Calculated properties

Ta11V4 (P42/mnm) / r²SCAN / unit cell volume 511.8 Å³ / number of atoms in the cell 30
Li4SrP2 (R-3m) / LAK / unit cell volume (hexagonal axes) 374.6 Å³ / number of atoms in the cell 21
LuSbI6 (C2) / rVV10 / volume of the unit cell 663.7 Å³ / number of formula units Z 2 / volume per atom 41.48 Å³
BaPd2As2 (P4/mmm) / MACE-MPA-0 (machine-learned potential) / unit-cell volume (5 atoms) 112.8 Å³
MgLa2Pt2Al3 (Cm) / PET-MAD-S 1.6 (machine-learned potential) / cell volume V (16 atoms) 348.5 Å³
NaSnS2 (R-3m) / SevenNet-l3i5 (machine-learned potential) / cell volume V (hexagonal axes, Z = 3) 272.1 Å³
Na2CoN (P-3m1) / r²SCAN / unit cell volume 62.76 Å³ / number of atoms in the cell 4
SrPt2ZnAl (I-4m2) / PBEsol / unit cell volume (10 atoms) 193.5 Å³
ordered Ge0.25Si0.75 (P-4m2) / SCAN+rVV10 / volume of the unit cell 163.5 Å³ / number of atoms in the cell 8
CaAlSi4 (R-3m) / r²SCAN / cell volume V (hexagonal axes, 36 atoms) 764.6 Å³
Ba2AuAg3Ge4 (P-4m2) / BEEF-vdW / cell volume 243.4 Å³ / number of atoms in the cell 10
TbMn4Si2 (P42/mnm) / r²SCAN / cell volume V (14 atoms) 224.7 Å³ / volume per atom 16.05 Å³
vacancy-ordered double perovskite cesium chlorostannate (Fm-3m) / PET-OMAD-S (machine-learned potential) / cell volume V 1108 Å³ / number of formula units Z 4 / volume per atom 30.77 Å³
La3O4I (P4/mmm) / r2SCAN+D3(BJ)-ATM / unit-cell volume 166.2 Å³ / number of atoms in the cell 8
MnFePd4Al8 (P2/m) / r²SCAN / unit-cell volume (14 atoms) 210.1 Å³
BaSrMnSnO6 (P3m1) / SevenNet-l3i5 (machine-learned potential) / unit cell volume 154.5 Å³ / number of atoms in the cell 10
MgHg4S5 (P3m1) / r2SCAN+rVV10 / unit cell volume 499.8 Å³ / number of formula units Z 2
TaNbO5 (P21/m) / PBE / volume of the unit cell (Z = 2) 199.0 Å³
PuPt (R-3m) / PBEsol (remark: not the ground state) / volume of the unit cell (hexagonal axes, Z = 3) 106.7 Å³
cobaltic chloride (P3212) / r2SCAN+rVV10 (remark: doubtful: the cells may differ in a second way, such as a distortion that only some of them made, so their differences needn't come from the stated change) / unit cell volume (Z = 6) 488.0 Å³
BaAuGe2 (Cmcm) / r²SCAN / unit cell volume (16 atoms) 396.2 Å³
SnMoS3Se (P3m1) / rVV10 / unit cell volume 131.9 Å³ / number of formula units Z 1 / volume per atom 21.98 Å³
ZrVSi2 (Pmn21) / PET-OMat-S (machine-learned potential) / volume of the conventional unit cell 123.6 Å³ / number of formula units Z 2
cadmium(II) telluride / r²SCAN / conventional cell volume (8 atoms) 282.0 Å³ / volume per atom 35.25 Å³
tantalum oxide nitride (P213) / r²SCAN / volume of the conventional unit cell 131.6 Å³ / number of formula units Z 4
orthorhombic dibarium silicate (Pnma) / RPBE / unit cell volume 480.2 Å³ / number of formula units Z 4 / volume per atom 17.15 Å³
yttrium(III) phosphide (P63/mmc) / PBEsol / volume of the conventional unit cell (4 atoms) 108.2 Å³ / volume per atom 27.04 Å³
AlIn2Sb3 (Imm2) / CHGNet 0.3.0 (machine-learned potential) (remark: doubtful: it relaxed to a cell whose proportions differ from the given one's by over 8%) / unit cell volume (48 atoms) 1367 Å³
Ba(BrO3)2·H2O (C2/c) / r²SCAN / conventional cell volume (Z = 4) 691.7 Å³ / volume per atom 14.41 Å³
Rb3Ag2HgF9 (P-3m1) / r²SCAN / volume of the unit cell (15 atoms) 258.3 Å³
SrNiPdSn2 (P4/nmm) / PET-OMat-S (machine-learned potential) / unit cell volume (10 atoms) 226.6 Å³
Ba2CaO3 (C2/c) / PET-OMAD-S+D3(BJ) (machine-learned potential) / unit-cell volume (48 atoms) 917.9 Å³ / volume per atom 19.12 Å³